Calculated properties

Nb3Te4 (space group P63/m), paired Nb-on-Te and Te-on-Nb antisites, charge: 0; r2SCAN+rVV10; formation energy of a pair of neighbouring anti-site defects: 5.66 eV
R-Nb2O5, substitutional F on the O site, site 4i at 0.15 0 0.51; DFT-HSE06 (remark: further charges may be stable); ε(0/1+) − Ev: 3.32 eV; Ec − ε(0/1+): 0.49 eV